Calculated properties

## KTbS2 (10-14) (R-3m)/SiGe (110) (F-43m) stack
r2SCAN+rVV10 results
interface separation energy: 0.691 J/m^2
shortest interatomic distance across the interface: 2.26 Å
interface dipole potential: -1.78 eV

## CdTe (100) (F-43m)/MgSe2 (100) (Pa-3) stack
r2SCAN+rVV10 results
interface separation energy: 0.57 J/m^2
shortest interatomic distance across the interface: 2.77 Å
interface dipole potential: -0.33 eV

## Ge4As2Te7 (0001) (R-3m)/Pd3P2S8 (0001) (P-3m1) stack
r2SCAN+rVV10 results
interface separation energy: 0.13 J/m^2
shortest interatomic distance across the interface: 3.64 Å
interface dipole potential: -0.80 eV

## HgF2 (110) (Fm-3m)/AlP (110) (F-43m) stack
r2SCAN+rVV10 results
interface separation energy: 3.03 J/m^2
shortest interatomic distance across the interface: 1.72 Å

## Cu (100) (Fm-3m)/CaGa4O7 (110) (C2/c) stack
r2SCAN+rVV10 results
remark: this method failed a lab check: work of separation
interface separation energy: 1.52 J/m^2

## Rh (001) deposited on SnO2-terminated BaSnO3 (001) (cubic perovskite type)
r2SCAN+rVV10 results
remark: this method failed a lab check: a work of adhesion's change between two substrates
work of interfacial separation per unit area: 2.21 J/m^2
min(W_sep, 2γ_metal): 2.21 J/m^2
wetting angle: 106 deg

## Ag (100) (Fm-3m)/BaMoO3 (100) (Pm-3m) stack
r2SCAN+rVV10 results
interface separation energy: 1.39 J/m^2
shortest interatomic distance across the interface: 2.45 Å
work function of Ag minus that of BaMoO3: 1.06 eV

## P63/mmc Zr(10-10) on Pmmn Cu3Ge(001)
r2SCAN+rVV10 results
interface separation energy: 3.34 J/m^2
shortest interatomic distance across the interface: 2.64 Å
work function of Zr minus that of Cu3Ge: -0.861 eV

## InSe (0001) (R3m)/CsGeI3 (11-20) (R3m) stack
r2SCAN+rVV10 results
interface separation energy: 0.122 J/m^2
shortest interatomic distance across the interface: 3.60 Å
interface dipole potential: 0.0752 eV

## Cu3Au (111) deposited on V-terminated V2AlC (0001) (211 MAX type)
r2SCAN+rVV10 results
work of interfacial separation per unit area: 4.01 J/m^2
min(W_sep, 2γ_metal): 3.26 J/m^2
wetting angle: 0 deg
separation between the metal and substrate slabs: 2.21 Å

## TiRe (110) (Pm-3m)/CdZnTe2 (100) (P-4m2) [zincblende (110)] stack
r2SCAN+rVV10 results
remark: this method failed a lab check: work of separation
interface separation energy: 2.15 J/m^2

## Pt (111) (Fm-3m)/CuMnAs (100) (P4/nmm) stack, lattice match 3
r2SCAN+rVV10 results
interface separation energy: 3.48 J/m^2
shortest interatomic distance across the interface: 2.47 Å
work function of Pt minus that of CuMnAs: 1.55 eV